AM05 run on B2V3 (P4/mbm, tetragonal) finished: heat of formation = -0.78 eV per atom; vs experiment: formation enthalpy -303.76 kJ/mol (298 K)
optB88-vdW run on skutterudite cobalt triarsenide finished: heat of formation = -0.28 eV per atom
r2SCAN+U run on 4H-barium manganese trioxide finished: heat of formation = -2.53 eV per atom
r2SCAN+rVV10 run on Pb2S6UY (R3, rhombohedral) finished: heat of formation = -1.38 eV per atom
r2SCAN+U run on vanadium(III) oxyfluoride (P2_1/c, monoclinic) finished: heat of formation = -2.83 eV per atom
WC run on GeSb2TeTl4 (I-42m, tetragonal) (remark: doubtful: it includes the strain energy of another functional's geometry) finished: heat of formation = 0.14 eV per atom
PBE0 run on γ-Ni31Si12 finished: heat of formation = -0.47 eV per atom; vs experiment: formation enthalpy -1850 kJ/mol
r2SCAN0 run on Cs2Hg6S7 (P4_2nm, tetragonal) finished: heat of formation = -0.60 eV per atom
WC run on YPdZn (Cmcm) (remark: doubtful: it includes the strain energy of another functional's geometry) finished: heat of formation = -0.74 eV per atom
r2SCAN meta-GGA run on BaY2Si2O7F2 (P-1) finished: heat of formation = -3.66 eV per atom
r2SCAN meta-GGA run on Cu8O16Pb3 (P-4, tetragonal) finished: heat of formation = -0.72 eV per atom
r2SCAN meta-GGA run on Cu3LiTe4Ti (P-43m, cubic) finished: heat of formation = -0.54 eV per atom
DFT-LDA run on Ru2Ta (P6_3/mmc, hexagonal) (remark: doubtful: it includes the strain energy of another functional's geometry) finished: heat of formation = -0.13 eV per atom
HSE06 hybrid DFT run on Al13P2 (R-3m) (remark: doubtful: it includes the strain energy of another functional's geometry) finished: heat of formation = 0.12 eV per atom
r2SCAN+rVV10 run on C6H12CuN2O4 (P2_1/c, monoclinic) finished: heat of formation = -0.46 eV per atom
r2SCAN+rVV10 run on Br7Cs2Cu2K (I4/mmm, tetragonal) finished: heat of formation = -1.23 eV per atom